Computed values

Compound & Space group & Theory & Remark & Result \\
\hline
tetragonal Sr$_{2}$YPt$_{4}$In$_{3}$ & P$\bar{4}$m2 & r2SCAN & - & unit cell volume (10 atoms) 242.0 Å³ \\
monoclinic Sb$_{2}$As$_{2}$Se$_{5}$I$_{2}$ & C2 & r2SCAN+rVV10 & - & conventional cell volume (22 atoms) 659.8 Å³ \\
GaAlP2 & P3m1 & r2SCAN & - & unit cell volume 162.9 Å³; number of atoms in the cell 8 \\
monoclinic Y$_{2}$S$_{3}$ & C2/m & r2SCAN+rVV10 & - & unit cell volume 510.8 Å³; number of atoms in the cell 20 \\
As & Pm-3m & LDA & - & cell volume 19.78 Å³; number of atoms in the cell 1 \\
cubic C & Fd$\bar{3}$m & Tersoff (force field) & - & unit cell volume (8 atoms) 45.34 Å³ \\
orthorhombic Au$_{2}$CuGa$_{2}$ & Fmm2 & PBEsol & doubtful: it relaxed to a cell whose proportions differ from the given one's by over 8% & volume of the unit cell 313.1 Å³; number of formula units Z 4 \\
rutile GeO2 & P42/mnm & optB88-vdW & - & unit cell volume 59.74 Å³; number of formula units Z 2 \\